- BaTi4O9 (BT4) (Pmmn), Ti interstitial (Ti(i)): HSE06 (remark: further charges may be stable) transition level above valence band (+1/0) 4.25 eV, transition level below conduction band (+1/0) 0.22 eV
- Cr4RhPd (F-43m): r2SCAN volume 13.6 Å³ per atom
- InP(110) (F-43m) with a Sc2C(0001) (P-3m1) overlayer: r2SCAN+rVV10 shortest distance across 2.58 Å, interface dipole -0.35 eV
- IrNb3S8 (C2/c): r2SCAN+rVV10 states at the Fermi level 0.33 per eV per atom
- CsK3Na2As2 (P3m1): r2SCAN+rVV10 distance to the next valence band 0.00 eV
- film of Co2FeAl(110) (Fm-3m) on MoO3(100) (Pnma): r2SCAN+rVV10 with HSE06 band edges (remark: this method failed a lab check: a barrier's change between two metals on one substrate) electron barrier 0.223 eV, hole barrier 2.98 eV
- Fe7Co2 (P-3m1): r2SCAN formation energy -0.11 eV per atom
- Pt2ZnAl (I4/mmm): r2SCAN density 14.11 g/cm³, energy above competing phases 27 meV/atom, cohesive energy 4.96 eV/atom, states at Fermi level 0.20 per eV per atom
- Na4TeO5 (P-1), p-type carriers: r2SCAN with spin–orbit coupling (remark: The holes are so heavy that they may hop rather than move in bands, which the calculation assumes) highest power factor over relaxation time (300 K) 5.9 ×10¹⁰ W/(m K² s), highest power factor over relaxation time (600 K) 6.1 ×10¹⁰ W/(m K² s), highest power factor over relaxation time (900 K) 5.5 ×10¹⁰ W/(m K² s)
- amorphous Ta50Bi30Ti20 oxide: r2SCAN+rVV10 (remark: a learned potential made the glass) Cahill-Pohl minimum thermal conductivity at 300 K 0.70 W/(m K), Cahill-Pohl minimum thermal conductivity at high temperature 0.74 W/(m K), longitudinal speed of sound 3.68 km/s, transverse speed of sound 2.02 km/s
- HfTiSi (P4/nmm), uniaxial strain ε = +1.6% along [110]: HSE06 density of states within about 0.2 eV of the Fermi level 0.583 states/eV per atom, energy relative to the unstrained cell 2.592 meV/atom, uniaxial stress, positive in tension 3.152 GPa
- Tl4Ag2Hg5Te8 (P-1): PBEsol density 8.91 g/cm³, energy above competing phases 32 meV/atom
- Ga4AlAs3Sb2 (Imm2): PBEsol (remark: doubtful: the gap is so narrow that the bands may be inverted) hole mass (harmonic mean over directions) 0.058 m_e
- BiAsS3 (Pnma): r2SCAN+rVV10 shifted to the HSE06 gap computed onset above band gap 0.23 eV, onset of direct absorption at 10 per μm 1.95 eV, direct absorption at 589 nm 12 per μm, efficiency of an ideal solar cell 0.5 μm thick by direct absorption 25.8 %
- Mg2Ag4Ga (P1): r2SCAN resistivity times mean free path along worst axis 16.5 ×10⁻¹⁶ Ω m²
- Sn2O(SO4) (ditin(II) oxide sulfate) (P-421c), C at the O position (CO), at (0.17, 0.19, 0.65), Wyckoff 8e, for the growth condition that minimizes the defect's E_f: r2SCAN with HSE06 band edges formation energy with Fermi level at valence band top (charge +4) 2.13 eV, formation energy with Fermi level at valence band top (charge +3) 3.41 eV, formation energy with Fermi level at valence band top (charge +1) 4.16 eV, formation energy with Fermi level at valence band top (charge 0) 5.65 eV, formation energy with Fermi level at valence band top (charge -1) 7.09 eV, formation energy with Fermi level at valence band top (charge -2) 9.36 eV